Simulation summary

rhombohedral Ca2Al3Si (R-3m, #166) by DFT-r2SCAN → solar-weighted absorptance of a planar surface 38 %, localized surface plasmon resonance quality factor −ε1/ε2 at 555 nm 0.19, reflectance at 555 nm 57 %, T_vis (daylight, 10 nm thick film) 21 %, variation of reflectance R with polarisation at 555 nm 6 points, ratio of the two largest principal plasma energies (smaller/larger) 1
BiCuOTe (P4/nmm), compare: mixture by DFT (LDA) → V0 (LDA) 18.49 Å^3/atom, E_f (LDA) -0.662 eV/atom